{"compound": "CN", "space_group": "F-43m, cubic", "method": "PET-OMAD-S (machine-learned potential)", "unit cell volume [Å³]": 43.58, "number of formula units Z": 4, "volume per atom [Å³]": 5.447}
{"compound": "Ca2TiMnO6", "space_group": "P4/mmm, tetragonal", "method": "PET-OMat-S (machine-learned potential)", "remark": "not the ground state", "unit cell volume (Z = 1) [Å³]": 113.7, "volume per atom [Å³]": 11.37}
{"compound": "Sc3TaC3", "space_group": "C2/m", "method": "r2SCAN+rVV10", "unit cell volume (Z = 4) [Å³]": 389.5}
{"compound": "LiCaN", "space_group": "Pnma, orthorhombic", "method": "vdW-DF", "unit cell volume (12 atoms) [Å³]": 179.1}
{"compound": "ordered W0.6Mo0.4", "space_group": "Fmmm, orthorhombic", "method": "PET-OMat-S (machine-learned potential)", "unit cell volume (20 atoms) [Å³]": 320.5}
{"compound": "YClIBr", "space_group": "C2, monoclinic", "method": "HSE06+D3", "unit cell volume (16 atoms) [Å³]": 625.1, "volume per atom [Å³]": 39.07}
{"compound": "TaCl4", "space_group": "C2/m, monoclinic", "method": "r2SCAN meta-GGA", "unit cell volume (Z = 4) [Å³]": 523.8}
{"compound": "BaCa", "space_group": "P-3m1", "method": "r2SCAN-L", "unit cell volume [Å³]": 206.8, "number of atoms in the cell": 4}
{"compound": "Lu4O5S", "space_group": "P2/m, monoclinic", "method": "DFT (PBE)", "unit cell volume [Å³]": 302.0, "number of formula units Z": 2}
{"compound": "CdBeSSe", "space_group": "P3m1, trigonal", "method": "r2SCAN+rVV10", "unit cell volume [Å³]": 83.25, "number of atoms in the cell": 4}
{"compound": "Ba2PdTe4", "space_group": "Immm, orthorhombic", "method": "DFT (PBEsol)", "unit cell volume [Å³]": 499.5, "number of formula units Z": 2}
{"compound": "rhombohedral Bi", "space_group": "R-3m, rhombohedral", "method": "DFT (PBEsol)", "unit cell volume (hexagonal axes, 6 atoms) [Å³]": 206.6}
{"compound": "GdAs", "space_group": "Fm-3m, cubic", "method": "r2SCAN+D3(BJ)", "unit cell volume (8 atoms) [Å³]": 200.3}
{"compound": "NaZr2Nb2Ge2O", "space_group": "P4/nmm, tetragonal", "method": "DFT (PBEsol)", "unit cell volume (16 atoms) [Å³]": 282.4}
{"compound": "BaZnGe3", "space_group": "I4mm, tetragonal", "method": "MACE-MPA-0 (machine-learned potential)", "unit cell volume [Å³]": 233.2, "number of atoms in the cell": 10}
{"compound": "Li4NdTe3", "space_group": "R-3m", "method": "r2SCAN meta-GGA", "unit cell volume (hexagonal axes, Z = 6) [Å³]": 1216}
{"compound": "NaAlSe2", "space_group": "C2/c", "method": "HSE06 hybrid DFT", "unit cell volume [Å³]": 409.8, "number of formula units Z": 4}
{"compound": "La2Sn2O7", "space_group": "Fd-3m, cubic", "method": "PET-OMAD-S (machine-learned potential)", "unit cell volume [Å³]": 1235, "number of atoms in the cell": 88}
{"compound": "Pt3Zn2Sb", "space_group": "P-3m1, trigonal", "method": "r2SCAN+SOC", "unit cell volume [Å³]": 98.22, "number of atoms in the cell": 6, "volume per atom [Å³]": 16.37}
{"compound": "Fe2Pt6Ni", "space_group": "Fmmm", "method": "r2SCAN meta-GGA", "unit cell volume [Å³]": 512.0, "number of formula units Z": 4}
{"compound": "ordered W0.75Mo0.25Se2", "space_group": "P-6m2, hexagonal", "method": "optB86b-vdW", "unit cell volume (12 atoms) [Å³]": 247.2, "volume per atom [Å³]": 20.60}
{"compound": "HfPtNiCu", "space_group": "Pmmm, orthorhombic", "method": "mBEEF", "unit cell volume (Z = 1) [Å³]": 55.86, "volume per atom [Å³]": 13.96}
{"compound": "Ba4PtAu", "space_group": "C2/m", "method": "PET-OMat-S (machine-learned potential)", "unit cell volume (12 atoms) [Å³]": 585.7}
{"compound": "TiCoRhCu", "space_group": "F-43m, cubic", "method": "DFT (PBEsol)", "unit cell volume (16 atoms) [Å³]": 200.1}
{"compound": "Pb3Si5Ge8", "space_group": "Pmm2, orthorhombic", "method": "PW91", "unit cell volume [Å³]": 422.0, "number of formula units Z": 1}
{"compound": "TaNbW2", "space_group": "Imm2", "method": "optB86b-vdW", "unit cell volume (8 atoms) [Å³]": 134.2}
{"compound": "VCuP", "space_group": "Pnma, orthorhombic", "method": "r2SCAN meta-GGA", "unit cell volume (Z = 4) [Å³]": 153.1, "volume per atom [Å³]": 12.76}
{"compound": "Ge2Si", "space_group": "P3m1, trigonal", "method": "Tersoff (force field)", "unit cell volume [Å³]": 260.5, "number of atoms in the cell": 12}
{"compound": "MnCdTe2", "space_group": "P-3m1, trigonal", "method": "RPBE", "unit cell volume (Z = 1) [Å³]": 113.7}
{"compound": "LaCoGe", "space_group": "P4/nmm, tetragonal", "method": "DFT (PBE)", "unit cell volume [Å³]": 125.1, "number of formula units Z": 2, "volume per atom [Å³]": 20.85}
{"compound": "BeHg3S2Te2", "space_group": "Cm", "method": "DFT (PBEsol)", "unit cell volume (Z = 2) [Å³]": 424.7}
{"compound": "CsKFe4O7", "space_group": "P312, trigonal", "method": "HSE06 hybrid DFT", "unit cell volume (Z = 1) [Å³]": 168.0}